Calculated properties

According to r2SCAN+rVV10, the rhombohedral CdCN₂(112̄0)/trigonal HfS₂(0001) interface has a work of separation W_sep of 0.34 J/m2, a minimum interfacial distance of 2.80 Å and an interfacial dipole energy of -0.14 eV.
At the HSE06 level, Pd at the Pt position in Ti₂Pt₃Cu₃ (R32) (on 1 of 12 sublattice sites) (remark: doubtful: it includes the strain energy of another functional's geometry) shows a substitution energy of 0.5 eV.
At the r²SCAN level, Sr₂Pd₃ZnAs₄ (P4̄m2) shows an interband part of Im ε(ω) at a photon energy of 0.5 eV of 69, an interband part of Im ε(ω) at a photon energy of 0.75 eV of 42, an interband part of Im ε(ω) at a photon energy of 1 eV of 26, an interband part of Im ε(ω) at a photon energy of 1.25 eV of 23, an interband part of Im ε(ω) at a photon energy of 1.5 eV of 14 and an interband part of Im ε(ω) at a photon energy of 2 eV of 7.1.
According to r²SCAN, CaBiMgO₄ (Imma) has a formation enthalpy of -2.1 eV atom⁻¹.
At the r2SCAN+rVV10 level, the 3C-Ag(100)/orthorhombic TaVO₅(100) interface shows a minimum interfacial distance of 2.31 Å and an interfacial dipole energy of -1.66 eV.
According to r2SCAN+rVV10, CuPS₄ (C2/c) has a second-order elastic constant C11 of 99.9 GPa, a second-order elastic constant C12 of 8.6 GPa, a second-order elastic constant C13 of 24.0 GPa, a second-order elastic constant C22 of 12.6 GPa, a second-order elastic constant C23 of 8.7 GPa and a second-order elastic constant C33 of 19.5 GPa.
According to r²SCAN, Ti₆CoTe₂ (P6̄2m) has an unscreened free-carrier plasma energy ħω_p of 2.69 eV, a smallest principal value of unscreened ħω_p of 1.41 eV, a lowest plasmon excitation energy of 18.07 eV, a solar absorptance of an opaque sample of 43 %, a T_lum (film thickness 10 nm) of 24 % and a spectral width of the hyperbolic regime of 0.00 eV.
According to r2SCAN+rVV10, Ba₂AuGa (R3m) has a formation enthalpy of -0.6 eV atom⁻¹.
At the r²SCAN level, AgZr₂S₄ (Fd3̄m) shows a formation enthalpy of -1.5 eV atom⁻¹.
According to r2SCAN+U, Rb₃CePu₂O₉ (Cm) has a minimum plutonium–oxygen bond distance d_min of 1.93 Å, a minimum cerium–oxygen bond distance d_min of 2.11 Å and a minimum rubidium–oxygen bond distance d_min of 3.00 Å.
According to r2SCAN+rVV10, Ca2GeS4 (Pnma) has a vib. free energy (50 K) of 40 meV per atom, a vib. free energy (100 K) of 37 meV per atom, a vib. free energy (200 K) of 21 meV per atom, a vib. free energy (298 K) of -4 meV per atom, a vib. free energy (600 K) of -123 meV per atom and a vib. free energy (1000 K) of -339 meV per atom.
According to r²SCAN, Y₂Ni₃Ge₂ (C2/m) has an ω_p of 3.45 eV, an rms electron group velocity at E_F of 3.80 ×10⁵ m/s, a figure of merit ρ_0λ of 16.7 ×10⁻¹⁶ Ω m², a lowest plasma frequency ω_p of 2.22 eV, a ħω_p (max) of 4.68 eV and a ρλ along the most favorable axis of 9.56 ×10⁻¹⁶ Ω m².
At the r²SCAN level, the (100) face of Mg₄Ag₃ (I4/mmm) (d_slab = 8.3 Å) shows a mean distance to the closest neighbouring atom of 2.813 Å, a film thickness measured between the outermost atomic centers of 6.853 Å and a minimum atomic pair distance r_min of 2.793 Å.
According to r²SCAN, SiSO (I212121) has a mean clamped-ion dielectric constant of 3.382 and a static refractive index n(0) averaged over directions of 1.839.
According to r²SCAN, LuAl₃O₆ (P4₂/nmc) has a net magnetization of 0.0 μB/atom.
At the r2SCAN+rVV10 level, amorphous Al92Sc8 oxide (remark: a learned potential made the glass; this method failed its lab check; its conductivities tend to be low) shows a vibrational thermal conductivity at 600 K in the Allen–Feldman model of 1.86 W m⁻¹ K⁻¹.
At the r2SCAN+rVV10 level, a-Al₀.₇₅Mg₀.₂₅ON₀.₂₅ (remark: a learned potential made the glass) shows a density of 3.023 g/cc, an E of 159.287 GPa, an average cation coordination number of 4.394, a mean bond length ⟨d⟩ of 1.877 Å and a formation energy per atom (E_form) of -2.739 eV atom⁻¹.
At the r²SCAN level, LiSr₂AlSi₂ (Ibam) shows an absorption cross section per unit volume of a small sphere in water from 400 to 700 nm of 9.1 μm²/μm³ and an absorption cross section per unit volume of a small sphere in water from 700 to 1350 nm of 2.1 μm²/μm³.
At the r²SCAN level, ordered Zr₀.₅Ti₀.₅Sb₀.₅P₀.₅ (P3̄m1) shows an average net Bader charge per Zr atom of 1.57 e, an average net Bader charge per Ti atom of 1.41 e, an average net Bader charge per Sb atom of -1.16 e and an average net Bader charge per P atom of -1.82 e.
According to r2SCAN+D3(BJ), CsLuTe2 (R-3m) has a formation enthalpy of -1.6 eV atom⁻¹.
According to r²SCAN, Ti₅Pd₄Pt (P4/mmm) has a second-order elastic constant C11 of 302 GPa, a second-order elastic constant C12 of 71.3 GPa, a second-order elastic constant C13 of 137 GPa, a second-order elastic constant C33 of 273 GPa, a second-order elastic constant C44 of 85.8 GPa and a second-order elastic constant C66 of 32.2 GPa.
At the r²SCAN level, Sc4Hf3ZrN8 (R-3m) shows a minimum hafnium–nitrogen bond distance d_min of 2.24 Å, a minimum scandium–nitrogen bond distance d_min of 2.25 Å and a minimum zirconium–nitrogen bond distance d_min of 2.26 Å.
According to HSE06, PbMnInCl5 (C2/c) has a computed energy band gap of 4.1 eV.
At the r2SCAN+rVV10 level, MoTe₂/MoSeTe bilayer shows an interlayer binding energy per unit area of 17.13 meV Å⁻², a vdW gap width of 3.919 Å and an interface dipole potential step of 0.044 eV.
According to r²SCAN, La₂Pt₃In₄ (Pnma) has a mean atomic volume of 23 A^3/atom.
At the r²SCAN level, V₆WMo₅ (Immm) shows a lightness (L*) of 81, an a* value of -2, a CIE b* of 2 and a CIELAB chroma C* of 3.
At the r2SCAN+rVV10 level, La₃P₂Se (Immm) shows a formation enthalpy of -2.0 eV atom⁻¹.
At the HSE06 level, Cs₂CdSnF₆ (P4/mmm) shows a computed energy band gap of 1.9 eV.
According to r²SCAN, AgAlSiS₄ (I4̄) (+0.5% (001) biaxial strain) has a frequency of the lowest Γ-point optical mode (negative values denote imaginary frequencies) of 64.66 cm⁻¹, a mean clamped-ion dielectric constant of 4.934, a static refractive index n(0) averaged over directions of 2.221 and a linear birefringence (e-ray index minus o-ray index) of -0.021.
At the r²SCAN level, LuInGa₂N₄ (P3m1) shows a formation enthalpy of -0.7 eV atom⁻¹.
At the r²SCAN level, MgTiNi₂Bi₂ (I4̄2d) shows an average second-order on-site IFC of Mg atoms of 76 N/m, an average second-order on-site IFC of Ti atoms of 125 N/m, an average second-order on-site IFC of Ni atoms of 126 N/m and an average second-order on-site IFC of Bi atoms of 160 N/m.
According to r2SCAN+rVV10, LiSrIn₂Br₅ (Cmc2₁) has an E_hull of 41 meV per atom, a cohesive energy of the solid of 3.29 eV atom⁻¹ and a density of 4.27 g/cc.